First-principles data

Within vdW-DF-cx, cubic Mn3Si [#225] (remark: in its own antiferromagnetic order) is found to have a net magnetic moment of 0.00 μB/formula unit.

orthorhombic LuMn5Al7 [#44] was studied in DFT (r2SCAN), where its net magnetisation per formula unit equals 0.00 μB.

Within DFT (r2SCAN), hexagonal SrSi2 [#191] is found to have a net magnetic moment of 0.00 μB/formula unit.

rhombohedral TlAlO2 [#155] was studied in hybrid DFT (HSE06), where its magnetic moment equals 0.00 μB per formula unit.

rhombohedral Fe3AlB6O15 [#146] was studied in DFT (r2SCAN) (remark: another spin order may be lower), where its magnetic moment per formula unit equals 5.0 μB.

Within r2SCAN+rVV10, rhombohedral InCr3VTe8 [#160] is found to have a magnetic moment of 10.00 μB per formula unit.

trigonal MoSn5Se2 [#164] was studied in r2SCAN+rVV10, where its net magnetic moment equals 0.00 μB/formula unit.

AlVO3 [C2/m] was studied in AM05, where its net moment per formula unit equals 2.0 μB.

K2TiHF7 [P21/m] was studied in r2SCAN+U+rVV10, where its magnetic moment per formula unit equals 0.00 μB.

Within DFT (r2SCAN), Mn2Ni3Ga [C2/m] is found to have a magnetic moment per formula unit of 9.47 μB.

Within DFT (PBE), tetragonal Ni3BGe [#140] is found to have a total magnetization of 0.00 μB per formula unit.

NaMgAs [P4/nmm] was studied in hybrid DFT (HSE06), where its total magnetic moment per formula unit equals 0.00 μB.

tetragonal Co2AlSi [#123] was studied in HSE12s, where its magnetic moment equals 1.76 μB/formula unit.

Within DFT (PBE), CoPtCu2 [P4mm] (remark: another spin order may be lower) is found to have a total magnetic moment of 1.93 μB per formula unit.

monoclinic OsSe6 [#5] was studied in r2SCAN+rVV10, where its total magnetic moment equals 0.00 μB/formula unit.

Within DFT (PBE), trigonal Sc2H [#164] is found to have a total spin moment of 0.00 μB per formula unit.